Calculated properties

With r2SCAN, we obtain for interstitial F in ZrGe2 (Cmcm) a volume change on inserting one F atom of 15.4 Å3 and a change in total magnetic moment of the cell on adding one F atom of 0.00 μ_B.